Within r²SCAN+rVV10, LiGaSb2 [Pca21] is found to have a shear modulus of 21 GPa and a Young's modulus of 53 GPa.
Within r²SCAN+U, Fr2LiMn3F12 [R-3] is found to have a volume of 15.7 Å³/atom.
Within r²SCAN+rVV10, P4/mmm BaNb4O6(001) on P4/nmm LaSF(001) is found to have a shortest distance across of 2.61 Å and an interface dipole of -1.63 eV.
Within r²SCAN+rVV10 shifted to the HSE06 gap, Ag6Br5F [P3m1] is found to have a refractive index at 589 nm (across c) of 2.11 and a refractive index at 589 nm (along c) of 2.32.
Within r²SCAN+U, Na3Co5O10 [Cm] is found to have an energy above hull of 18 meV/atom and a density of 4.65 g/cm³.
Within DFT (r2SCAN), SrZrSi2O7 [P21/c] is found to have an elastic constant (C44) of 93.8 GPa, an elastic constant (C55) of 41.1 GPa, an elastic constant (C66) of 54.5 GPa, an elastic constant (C15) of -10.1 GPa, an elastic constant (C25) of -4.9 GPa and an elastic constant (C35) of 2.9 GPa.
Sc3Zn2Ga [P-3m1] was studied in PET-OMat-S (machine-learned potential), where its shear modulus (Hill average) equals 40.36 GPa, its Young's modulus (Hill average) equals 102.8 GPa, its elastic constant C11 equals 153.2 GPa, its elastic constant C12 equals 46.66 GPa, its elastic constant C13 equals 28.12 GPa and its elastic constant C33 equals 169.6 GPa.
Ir(111) in contact with La2O3(0001) (A-type sesquioxide structure) was studied in r²SCAN+rVV10 (remark: this method failed a lab check: a work of adhesion's change between two substrates), where its work of separation equals 1.24 J/m², its work of adhesion (at most twice the metal's surface energy) equals 1.24 J/m² and its contact angle equals 125 degrees.